Simulation summary

When Sn4N in Cmmm is calculated with PBEsol, the unit cell volume is 223.7 Å³, the number of formula units Z is 2 and the volume per atom is 22.37 Å³.

When intermetallic Ni₅PtCu₄Ga₂ in C2/m, #12 is calculated with MACE-MPA-0 (machine-learned potential), the unit cell volume (24 atoms) is 292.0 Å³.

When La2AgZn5 in Cmcm is calculated with r2SCAN, the unit cell volume is 670.4 Å³, the number of formula units Z is 4 and the volume per atom is 20.95 Å³.

We ran r2SCAN on the copper nickel selenide Cu₃Ni₃Se₈ in R-3m, #166 and found that its unit cell volume (hexagonal axes) is 776.2 Å³ and its number of atoms in the cell is 42.